DFT results

- Cu5Pd4 (I4/mmm, #139): MACE-MPA-0 (machine-learned potential) unit cell volume 245.7 Å³, number of atoms in the cell 18
- CuLu2O4 (I4/mmm, #139): r2SCAN+U unit cell volume 164.4 Å³, number of atoms in the cell 14
- MoKCs2F6 (Fm-3m, #225): r2SCAN+rVV10 unit cell volume (40 atoms) 760.3 Å³, volume per atom 19.01 Å³
- PtMo3S4Te4 (R3m, #160): GGA-PBEsol unit cell volume (hexagonal axes) 777.9 Å³, number of atoms in the cell 36
- RhCaP (P42/mmc, #131): SevenNet-l3i5 (machine-learned potential) unit cell volume (Z = 2) 141.9 Å³
- Ta3ZrC4 (Cmmm, #65): r2SCAN meta-GGA unit cell volume (16 atoms) 184.3 Å³
- Ga4NP2As (I-42m, #121): PET-OMat-S (machine-learned potential) unit cell volume (16 atoms) 299.5 Å³, volume per atom 18.72 Å³
- Ga2Se2Te (I41md, #109): r2SCAN meta-GGA unit cell volume (20 atoms) 583.5 Å³, volume per atom 29.18 Å³
- PdNi2TaTi2Ge3 (Amm2, #38): GGA-PBEsol unit cell volume 255.7 Å³, number of formula units Z 2
- PtAu3 (C2/m): EAM (force field) unit cell volume 139.5 Å³, number of formula units Z 2
- Sn3PbSe4 (Pm-3m): MACE-MPA-0 (machine-learned potential) unit cell volume (Z = 1) 226.4 Å³, volume per atom 28.30 Å³
- WTiZrN3 (P3m1, #156): MACE-MPA-0 (machine-learned potential) unit cell volume 64.41 Å³, number of formula units Z 1
- NaTlAu2Te2 (P-3m1): TM unit cell volume (Z = 1) 159.9 Å³, volume per atom 26.65 Å³
- C12H16Cl2AgN4O8 (P-1, #2): HSE06+D3(BJ) unit cell volume 427.1 Å³, number of formula units Z 1
- PbZn6S6Se (R3m, #160): GGA-PBEsol unit cell volume (hexagonal axes, 42 atoms) 893.4 Å³
- InKSe2 (C2/c, #15): r2SCAN+rVV10 unit cell volume (Z = 16) 2001 Å³